First-principles data

PBEsol run on YC6 [No. 221], constrained to the YB6 lattice finished: theoretical E_gap = 0.00 eV